Task: estimate the r²SCAN result for Ba3 Ho2 O9 Os1 (P3̄m1, trigonal) (remark: 4f levels left out).
Answer: net non-4f magnetic moment 2 μB per formula unit, magnetization excluding 4f moments 0.10 T and spin polarization P at E_F (%, excl. 4f moments) 100

Task: estimate the r²SCAN+U result for Mn2VF6 (P42/mnm) (at 300 K).
Answer: lattice heat conductivity 7.0 W m-1 K-1, isotopically pure κ_ph 7.0 W m-1 K-1, lattice contribution to the thermal conductivity with 100 nm grains 5.5 W m-1 K-1, thermal diffusivity α (lattice only) 2.5 mm²/s, volumetric specific heat at constant volume 2.77 MJ/(m³ K) and heat-capacity-weighted relative anharmonic linewidth (% of phonon frequency) 2.6

Task: estimate the HSE06 result for an O-on-Te substitution (O_{Te}) in Ba1 Te1 (P6₃/mmc, hexagonal).
Answer: E(2+/0) - E_VBM 0.27 eV and E_CBM - E(2+/0) 1.74 eV

Task: estimate the PET-OMAD-S (machine-learned potential) result for As2 S1 Sc3 (P3̄m1, trigonal) (+3.6% biaxial strain in the (0001) plane, other dimensions held).
Answer: ΔE vs. the undeformed cell 29.95 meV atom⁻¹ and average in-plane stress (tensile positive) 6.552 GPa

Task: estimate the PET-OMAD-S (machine-learned potential) result for Ag1 Ca6 Pt1 (Amm2, orthorhombic) (+2.25% uniaxial strain along [010], other dimensions held).
Answer: min. optical phonon freq. at Γ (imag. as negative) 53.79 cm⁻¹

Q: What does GFN1-xTB (tight binding) give for In2PAs (R3m) (+2% biaxial strain in the (0001) plane)?
A: The min. optical phonon freq. at Γ (imag. as negative) is 20.25 cm⁻¹.

Q: What does LDA give for F6 Li2 Mo1 (P312, trigonal) (-0.5% biaxial strain in the (0001) plane)?
A: The near-Fermi-level density of states (DOS, window half-width ≈ 0.2 eV) is 0.857 states/eV per atom, the spin polarization near E_F is 100 % and the largest atomic spin magnetic moment is 1.613 μB.

Q: What does r²SCAN+U give for Mn1 Nd2 Ni1 O6 (P2₁/c, monoclinic)?
A: The E_form is -2.80 eV atom⁻¹.

Task: estimate the r²SCAN with HSE06 band edges result for a C-on-O substitution (C_{O}) in Na1 O2 Pr1 (I4₁/amd, tetragonal) (remark: further charges may be stable).
Answer: free-to-bound emission linewidth at room temperature (hole capture in charge state +3) 0.59 eV

Task: estimate the r²SCAN result for Cu1 Ni1 Zn1 (I4mm, tetragonal).
Answer: optical reflectivity R at 450 nm 55 %, optical reflectivity R at 550 nm 58 %, optical reflectivity R at 633 nm 62 % and optical reflectivity R at 650 nm 63 %

Q: What does r²SCAN+U give for Nb2 O5 Ti1 (P1̄, triclinic)?
A: The maximum local moment m_max is 0.60 μB, the saturation magnetisation μ_0M_s is 0.00 T and the E(lowest non-FM order) − E(FM) is -3 meV per magnetic atom.

Q: What does r²SCAN+U give for Hf1 Mg2 Mn1 O6 (R3, rhombohedral) (remark: without LO-TO splitting)?
A: The top zone-centre optical mode is 752 cm⁻¹.

Q: What does GGA-PBEsol give for yuanjiangite (AuSn)?
A: The near-Fermi-level density of states (DOS, window half-width ≈ 0.4 eV) is 0.337 states/eV per atom.

Task: estimate the GGA-PBEsol result for a Mn-on-Ge substitution (Mn_{Ge}) in Cr3 Ge1 (Pm3̄n, cubic) (1 in 8).
Answer: substitution energy 1.07 eV

Q: What does r²SCAN with HSE06 band edges give for a Zn-on-Si substitution (Zn_{Si}) in N2 O1 Si2 (Cmc2₁, orthorhombic)?
A: The zero-phonon line (ZPL) for electron capture at q = -1 is 4.03 eV, the Franck-Condon shift d_FC for capture of an electron by a center of charge -1 is 0.87 eV, the mean energy of the phonons coupled to electron capture by a center of charge -1 is 99 meV, the lower bound on the Huang–Rhys factor S for electron capture in charge state -1 is 8.8, the classical CC-diagram barrier to nonradiative electron trapping by a defect of charge -1 is 2.86 eV and the emission peak energy for radiative electron capture in charge state -1 is 3.16 eV.

Task: estimate the GGA-PBEsol result for Na2 S4 Sc1 Y1 (P2/m, monoclinic).
Answer: compression modulus 52 GPa

Task: estimate the HSE06 result for an Ag vacancy defect (v_{Ag}) in Ag3 P1 S4 (Pmn2₁, orthorhombic) (site 4b at 0.22 0.3 0.45).
Answer: E(0/-) - E_VBM 0.14 eV and E_CBM - E(0/-) 2.10 eV

Task: estimate the r²SCAN+rVV10 result for Ag1 Au1 Cl4 (C2/c, monoclinic).
Answer: layer thickness between outermost atomic planes 3.02 angstrom, bulk interlayer spacing 5.48 angstrom and shortest interatomic distance between layers 3.41 angstrom

Task: estimate the r²SCAN result for In3 Nb12 Ru1 (Pmmm, orthorhombic).
Answer: E_form -0.11 eV atom⁻¹

Task: estimate the r²SCAN result for C1 Mo2 (P3̄1m, trigonal) (at 300 K).
Answer: third-order anharmonic force in classically sampled thermal configurations as a percent of the harmonic force 14, percent 4-phonon contribution to τ⁻¹ of heat-carrying phonons 4 and coherences' conductivity κ_C as a percentage of total lattice thermal conductivity 1

Task: estimate the HSE06 result for Al2 Ca1 O4 (Pmmn, orthorhombic).
Answer: calculated E_g 6.42 eV

Q: What does r²SCAN+U give for Br8 Ce2 In1 K1 (P2/m, monoclinic)?
A: The CBM effective mass is 40.00 m_e.

Task: estimate the r²SCAN+U and HSE06 result for SrCoF5 (C2/c).
Answer: ε_inf 2.21, ionic dielectric constant ε_ion 4.62, index of refraction 1.49, birefringence δ 0.053, sub-gap reflectivity R 0.038 and electronic polarizability 7.60 Å³ per formula unit

Q: What does r²SCAN give for SrTi3N (P4/mmm)?
A: The E_form is -0.04 eV atom⁻¹.